Computed values

calcium gold antimonide (CaAu₄Sb) (F-43m)
functional: r2SCAN
Vzz at the Ca nucleus: 0.00 ×10²¹ V/m²
Vzz at the Sb nucleus: 0.00 ×10²¹ V/m²

Y5HfSb6 (C2/m)
functional: r²SCAN+rVV10
Vzz at the Hf nucleus: 0.58 ×10²¹ V/m²
η of the EFG at Hf: 0.02
absolute value of the nuclear quadrupole coupling constant of hafnium: 46.9 MHz
highest-frequency Hf NQR line: 10.1 MHz

Ba₄Bi₄Ge (P4₂/nmc)
functional: r²SCAN+rVV10
Vzz at the Ba nucleus: -3.47 ×10²¹ V/m²
η of the EFG at Ba: 0.78
absolute value of the nuclear quadrupole coupling constant of barium: 19.8 MHz
highest-frequency Ba NQR line: 10.9 MHz
Vzz at the Ge nucleus: -0.27 ×10²¹ V/m²
η of the EFG at Ge: 0.00

FeGeO₄Zn (P4₁22)
functional: r²SCAN+U
Vzz at the Zn nucleus: 2.65 ×10²¹ V/m²
η of the EFG at Zn: 0.93
absolute value of the nuclear quadrupole coupling constant of zinc: 7.81 MHz
highest-frequency Zn NQR line: 2.09 MHz
Vzz at the Fe nucleus: 17.2 ×10²¹ V/m²
η of the EFG at Fe: 0.21

rubidium magnesium cadmium antimonide (RbMgCd₃Sb₃) (Pmm2)
functional: r²SCAN+rVV10
Vzz at the Rb nucleus: -0.38 ×10²¹ V/m²
η of the EFG at Rb: 0.43
absolute value of the nuclear quadrupole coupling constant of rubidium: 1.24 MHz
highest-frequency Rb NQR line: 0.637 MHz
Vzz at the Mg nucleus: -1.08 ×10²¹ V/m²
η of the EFG at Mg: 0.68

Nb2TeSe3 (P3m1)
functional: r²SCAN+rVV10
Vzz at the Te nucleus: -17.1 ×10²¹ V/m²
η of the EFG at Te: 0.00

O₁₃P₃V₃Zn (P2₁/m)
functional: r²SCAN+U
Vzz at the Zn nucleus: -4.83 ×10²¹ V/m²
η of the EFG at Zn: 0.19
absolute value of the nuclear quadrupole coupling constant of zinc: 14.2 MHz
highest-frequency Zn NQR line: 4.24 MHz

copper scandium selenide (CuScSe₂) (P2/m)
functional: r2SCAN
Vzz at the Cu nucleus: 0.55 ×10²¹ V/m²
η of the EFG at Cu: 0.32
absolute value of the nuclear quadrupole coupling constant of copper: 2.91 MHz
highest-frequency Cu NQR line: 1.48 MHz

B₂CCeRh₂ (I4/mmm)
functional: r2SCAN
Vzz at the C nucleus: -2.58 ×10²¹ V/m²
η of the EFG at C: 0.02

CuLuPbSSe₂ (Cmcm)
functional: r2SCAN
Vzz at the Cu nucleus: 0.25 ×10²¹ V/m²
η of the EFG at Cu: 0.69
absolute value of the nuclear quadrupole coupling constant of copper: 1.32 MHz
highest-frequency Cu NQR line: 0.710 MHz
Vzz at the Se nucleus: 5.38 ×10²¹ V/m²
η of the EFG at Se: 0.80

strontium bismuth fluoride (SrBiF₇) (P2₁/m)
functional: r2SCAN
Vzz at the Sr nucleus: -2.07 ×10²¹ V/m²
η of the EFG at Sr: 0.61
absolute value of the nuclear quadrupole coupling constant of strontium: 15.3 MHz
highest-frequency Sr NQR line: 2.47 MHz
Vzz at the Bi nucleus: -3.59 ×10²¹ V/m²
η of the EFG at Bi: 0.45

La₂Pd₅Ga intermetallic (I4mm)
functional: r2SCAN
Vzz at the La nucleus: 8.32 ×10²¹ V/m²
η of the EFG at La: 0.10
absolute value of the nuclear quadrupole coupling constant of lanthanum: 41.5 MHz
highest-frequency La NQR line: 8.88 MHz
Vzz at the Ga nucleus: 11.9 ×10²¹ V/m²
η of the EFG at Ga: 0.00